At the DFT-r2SCAN level, the yttrium boride Y$_{5}$B$_{2}$ (space group Cmmm) (remark: the magnetic order is undecided) shows a largest atomic moment of 0.46 μB, a magnetisation of 0.19 T, a size of the spin polarisation at Fermi level of 4 % and a lead of parallel spins over the best other order of 0.0 meV per magnetic atom. According to DFT-HSE06, CdIn2GeN4 (space group I-42m) has a calculated band gap of 1.1 eV. According to DFT-r2SCAN, LiCu$_{2}$AsS$_{4}$ (space group I$\bar{4}$2m) has a rms displacement along one axis at 0 K (Li) of 0.095 Å, a rms displacement along one axis at 0 K (Cu) of 0.054 Å, a rms displacement along one axis at 0 K (As) of 0.040 Å and a rms displacement along one axis at 0 K (S) of 0.053 Å. According to r2SCAN+rVV10, cubic DyH$_{2}$(111) grown on fcc Au(111) has a work of separation of 2.41 J/m², a shortest distance across of 2.81 Å and a contact potential of -2.31 eV. At the DFT-r2SCAN level, Ca$_{2}$BiSbO$_{6}$ (space group R$\bar{3}$) shows an energy above hull of 56 meV/atom, a cohesive energy of 4.82 eV/atom, a density of 5.98 g/cm³ and a formation energy with spin-orbit coupling of -2.164 eV/atom. At the r2SCAN+rVV10 level, C$_{2}$Cl$_{6}$Br$_{5}$SeTa (space group Cmc2$_{1}$) (remark: doubtful: it includes the strain energy of another functional's geometry) shows a formation energy of -0.6 eV/atom. At the DFT-r2SCAN level, a disordered solid solution of CuAl$_{0.75}$Ga$_{0.25}$Se$_{2}$ (space group I$\bar{4}$2d) shows a volume of 22 Å³/atom. According to r2SCAN+rVV10, SiI3 (space group R-3) has an elastic constant (C11) of 19.6 GPa, an elastic constant (C12) of 4.8 GPa, an elastic constant (C13) of 3.0 GPa, an elastic constant (C33) of 18.6 GPa, an elastic constant (C44) of 3.9 GPa and an elastic constant (C14) of 0.3 GPa. At the r2SCAN+U+rVV10 level, MnPO3F·2H2O (space group P-1) shows a bulk over shear modulus of 2.01, a longitudinal sound speed of 5.19 km/s, a transverse sound speed of 2.84 km/s, a mean sound speed of 3.17 km/s, a Debye temperature of 449 K and a minimum lattice thermal conductivity of 1.4 W/(m K). At the r2SCAN with HSE06 band edges level, O-site Cl in scheelite-type yttrium orthovanadate (under the most favorable growth conditions for the defect) (remark: further charges may be stable) shows a formation energy with Fermi level at valence band top (charge +1) of -1.21 eV and a formation energy with Fermi level at valence band top (charge 0) of 1.72 eV. At the HSE06 with spin–orbit coupling level, valence-band holes in magnesium titanium oxide Mg$_{2}$Ti$_{3}$O$_{8}$ (space group P6$_{3}$mc) shows a highest power factor over relaxation time (300 K) of 26 ×10¹⁰ W/(m K² s), a highest power factor over relaxation time (600 K) of 29 ×10¹⁰ W/(m K² s) and a highest power factor over relaxation time (900 K) of 29 ×10¹⁰ W/(m K² s). At the DFT-r2SCAN level, RhSn$_{2}$ intermetallic (space group I4/mcm) (-2% equibiaxial strain in (110)) shows a strain normal to the (110) plane of 1.561 %.